Calculated properties

formula & symmetry & functional & result \\
\hline
Y2Rh3PtSi4 & P-4m2 & r2SCAN meta-GGA & energy above hull (E$_{hull}$) 72 meV per atom; cohesive energy of the solid 6.02 eV per atom; N(E$_{F}$) 0.38 per eV per atom; unenhanced Sommerfeld coefficient γ 8.8 mJ/(mol K²); density 7.98 g cm⁻³; formation enthalpy with spin-orbit coupling -1.121 eV per atom \\
ordered Ge$_{0.25}$Sn$_{0.75}$O$_{2}$ & C2/m, No. 12 & DFT (PBEsol) & lowest optical phonon frequency at Γ (imaginary shown as negative) 115.0 cm^-1; linear CTE α$_{avg}$ (300 K) 4.456 10⁻⁶/K; Grüneisen coefficient at a temperature of 300 K 0.952; C$_{P}$(T = 300 K) 55.83 J/(mol K); entropy at 298.15 K 52.29 J/(mol K) \\
Mg$_{8}$PdAg$_{2}$ & C2/m, No. 12 & r2SCAN meta-GGA & energy above hull (E$_{hull}$) 32 meV per atom; cohesive energy of the solid 2.35 eV per atom; N(E$_{F}$) 0.33 per eV per atom; unenhanced Sommerfeld coefficient γ 8.7 mJ/(mol K²); density 3.97 g cm⁻³ \\
CsPuCl$_{14}$ & C2, No. 5 & r2SCAN+rVV10 & energy above hull (E$_{hull}$) 114 meV per atom; cohesive energy of the solid 2.43 eV per atom; N(E$_{F}$) 0.21 per eV per atom; unenhanced Sommerfeld coefficient γ 7.8 mJ/(mol K²); density 3.00 g cm⁻³; formation enthalpy with spin-orbit coupling -1.019 eV per atom \\
ScMgZnIn & Pmmm, No. 47 & r2SCAN meta-GGA & energy above hull (E$_{hull}$) 52 meV per atom; cohesive energy of the solid 2.74 eV per atom; N(E$_{F}$) 0.39 per eV per atom; unenhanced Sommerfeld coefficient γ 3.68 mJ/(mol K²); density 5.18 g cm⁻³ \\
TaMnFeAl & F$\bar{4}$3m, No. 216 & r2SCAN meta-GGA & energy above hull (E$_{hull}$) 74 meV per atom; cohesive energy of the solid 5.05 eV per atom; N(E$_{F}$) 0.38 per eV per atom; unenhanced Sommerfeld coefficient γ 3.56 mJ/(mol K²); density 9.24 g cm⁻³; formation enthalpy with spin-orbit coupling -0.192 eV per atom \\
YNi$_{2}$Zn$_{3}$ & P6/mmm, No. 191 & PBEsol+DMFT & electronic specific-heat coefficient γ 9.996 mJ/(mol K²) \\
Ho6RhBi2 & P-62m & r2SCAN+rVV10 & N(E$_{F}$) 0.47 per eV per atom; unenhanced Sommerfeld coefficient γ 10.08 mJ/(mol K²); density 10.32 g cm⁻³; net magnetisation without the 4f contribution 3.13 μB per formula unit; formation enthalpy with spin-orbit coupling -0.747 eV per atom \\
Ba$_{2}$Pd$_{5}$In$_{4}$ & Fmmm, No. 69 & r2SCAN meta-GGA & energy above hull (E$_{hull}$) 47 meV per atom; cohesive energy of the solid 3.76 eV per atom; N(E$_{F}$) 0.43 per eV per atom; unenhanced Sommerfeld coefficient γ 11.1 mJ/(mol K²); density 8.00 g cm⁻³ \\
ScPSe$_{4}$ & C2/m, No. 12 & r2SCAN+rVV10 & vibrational entropy S$_{vib}$ at T = 50 K 30.6 J/(mol K); vibrational entropy S$_{vib}$ at T = 100 K 78.6 J/(mol K); vibrational entropy S$_{vib}$ at T = 200 K 154.2 J/(mol K); vibrational entropy S$_{vib}$ at T = 298 K 206.4 J/(mol K); vibrational entropy S$_{vib}$ at T = 600 K 306.0 J/(mol K); vibrational entropy S$_{vib}$ at T = 1000 K 381.6 J/(mol K) \\
infinite-layer SrCuO2 & P4/mmm & PBEsol+DMFT & electronic specific-heat coefficient γ 2.728 mJ/(mol K²) \\
W$_{3}$Ir$_{2}$N & P4$_{1}$32, No. 213 & r2SCAN meta-GGA & energy above hull (E$_{hull}$) 119 meV per atom; cohesive energy of the solid 7.40 eV per atom; N(E$_{F}$) 0.72 per eV per atom; unenhanced Sommerfeld coefficient γ 10.20 mJ/(mol K²); density 19.82 g cm⁻³; formation enthalpy with spin-orbit coupling -0.226 eV per atom \\